{"compound": "RhSF", "space_group": "P3m1", "system": "Cl on S's site, in the growth that favours it most", "method": "r2SCAN+rVV10 with HSE06 band edges", "formation energy with Fermi level at valence band top (charge 0) [eV]": 1.27, "formation energy with Fermi level at valence band top (charge -1) [eV]": 3.05}
{"compound": "HfTaW14", "space_group": "Cmmm", "method": "r²SCAN", "plasma frequency [eV]": 5.97, "rms Fermi velocity [×10⁵ m/s]": 7.90, "resistivity times mean free path [×10⁻¹⁶ Ω m²]": 12.0, "lowest plasma frequency [eV]": 5.90, "highest plasma frequency [eV]": 6.05, "resistivity times mean free path along best axis [×10⁻¹⁶ Ω m²]": 11.5}
{"compound": "Sr2Ge3O8", "space_group": "C2/m", "method": "GW (G0W0 from r2SCAN)", "calculated least direct gap [eV]": 5.79, "quasiparticle weight at valence top": 0.78, "quasiparticle weight at conduction bottom": 0.85, "calculated band gap with spin-orbit coupling [eV]": 5.43, "calculated least direct gap with spin-orbit coupling [eV]": 5.79}
{"compound": "Nb4GaB", "space_group": "P4/mcc", "method": "PBEsol", "bulk modulus [GPa]": 202}
{"compound": "C4H18N2O9P2Zn", "space_group": "P-1", "method": "HSE06", "calculated least direct gap [eV]": 6.83, "calculated band gap with spin-orbit coupling [eV]": 6.83}
{"compound": "Sc4AlGa3", "space_group": "Cm", "system": "at 5 GPa", "method": "PET-OMAD-S (machine-learned potential)", "lowest optical phonon at the zone centre (negative if imaginary) [cm⁻¹]": 22.37}
{"compound": "Mo0.625W0.375O3", "space_group": "P21/c", "system": "random alloy", "method": "HSE06", "calculated band gap with spin-orbit coupling [eV]": 2.76, "calculated gap bowing [eV]": 0.24}
{"compound": "wolframite-type InVO4", "system": "substitutional carbon on the oxygen site (C_O) (4-fold site), 1 in 32", "method": "PBEsol", "substitution energy [eV]": 5.93}
{"compound": "BaLa2MgCo", "space_group": "P4/mmm", "method": "r²SCAN", "shear modulus [GPa]": 18.6, "Young's modulus [GPa]": 47.0, "Poisson ratio": 0.26, "density [g/cm³]": 5.16, "hydrostatic bulk modulus [GPa]": 32.9, "universal anisotropy index": 0.16}
{"compound": "BaRuO4", "space_group": "P21/c", "method": "r²SCAN", "percent change of axes for 1 percent of volume (a)": 0.29, "percent change of axes for 1 percent of volume (b)": 0.34, "percent change of axes for 1 percent of volume (c)": 0.25}
{"compound": "AgIn8Bi2", "space_group": "C2/m", "method": "PBEsol", "formation energy [eV per atom]": 0.03}
{"compound": "Hf2Ni2AlSb", "space_group": "I-42d", "method": "r2SCAN shifted to the HSE06 gap", "calculated onset above band gap [eV]": 0.16, "onset of direct absorption at 10 per μm [eV]": 1.36, "direct absorption at 589 nm [per μm]": 46, "efficiency of an ideal solar cell 0.5 μm thick by direct absorption [%]": 18.7}